stibiopalladinite (Pd5Sb2) / r²SCAN / average interband contribution to Im(ε) in the 800–2500 nm range: 51
Sr3Ge2Sb4 [P21/c] / r²SCANh / magnetization M: 0.00 μB/atom
amorphous Si0.53Mg0.47O0.75N0.52 / r²SCAN+rVV10 (remark: a learned potential made the glass; this method failed its lab check; its conductivities tend to be low) / κAF(100 K): 0.515 W/m·K / κAF(150 K): 0.780 W/m·K / κAF(200 K): 0.968 W/m·K / κAF(250 K): 1.10 W/m·K / κAF(400 K): 1.32 W/m·K / κAF(500 K): 1.39 W/m·K
InTaO4 [C2/m], at a temperature of 300 K / r²SCAN / third- to second-order force ratio F3/F2 in percent at classical thermal displacements: 14 / percentage share of four-phonon interactions in the scattering of heat-conducting phonons: 7 / percent of lattice heat conduction due to interband phonon tunneling: 5